DFT results

bilayer with LaOCl on top of antimonene by r2SCAN+rVV10 with HSE06 band edges → CBM of LaOCl relative to antimonene 1.22 eV
ZrS2 on HfSeS by r2SCAN+rVV10 with HSE06 band edges → CBM of ZrS₂ relative to HfSeS -0.276 eV
PtS2 on MoTeSe by r2SCAN+rVV10 with HSE06 band edges → CBM of PtS₂ relative to MoTeSe -0.080 eV
bilayer with YOBr on top of SnSe₂ by r2SCAN+rVV10 with HSE06 band edges → CBM of YOBr relative to SnSe₂ 2.90 eV